First-principles data

| Crystal | Symmetry | System | Theory | Result |
|---|---|---|---|---|
| scheelite-type WEuO4 | - | - | r²SCAN | effective density of valence states at 300 K 3.6e+21 per cm³; distance to the next valence band of its spin 0.00 eV |
| Zn4Si2O7(OH)2·H2O | Imm2 | - | PBEsol | calculated least direct gap 3.39 eV |
| rhombohedral In2Zr2N | R-3m | - | PBEsol | lowest optical phonon at the zone centre (negative if imaginary) 53.37 cm⁻¹; resistivity from phonons at 300 K (in the basal plane) 23.64 μΩ cm; resistivity from phonons at 300 K (along c) 49.34 μΩ cm; electron-phonon coupling constant λ 0.422; electrons' mean free path at 300 K 6.559 nm |
| Cs2K2CdAs2 | R-3m | - | r2SCAN+rVV10 | energy above hull 9 meV/atom; cohesive energy 2.09 eV/atom; density 3.38 g/cm³ |
| zinc blende CdO | - | free carriers (electrons) | HSE06+SOC | highest power factor over relaxation time (300 K) 1.5 ×10¹⁰ W/(m K² s); highest power factor over relaxation time (600 K) 4.3 ×10¹⁰ W/(m K² s); highest power factor over relaxation time (900 K) 7.8 ×10¹⁰ W/(m K² s) |
| Ag2CdGeS2Se2 | Fmm2 | - | HSE06 | calculated band gap 1.14 eV |
| RbCdFe2Br8 | C2/m | - | r2SCAN+U+rVV10 | field gradient Vzz (Rb) -3.70 ×10²¹ V/m²; field gradient's asymmetry (Rb) 0.61; quadrupole coupling size (Rb) 12.0 MHz; highest NQR line (Rb) 6.33 MHz; field gradient Vzz (Cd) -1.71 ×10²¹ V/m²; field gradient's asymmetry (Cd) 0.02 |
| tetragonal Zn2CdMg2Te5 | I-4m2 | free carriers (electrons) | HSE06+SOC | highest power factor over relaxation time (with a coefficient of at least 100 microvolt per K, 600 K) 4.1 ×10¹⁰ W/(m K² s); highest power factor over relaxation time (with a coefficient of at least 100 microvolt per K, 900 K) 8.2 ×10¹⁰ W/(m K² s) |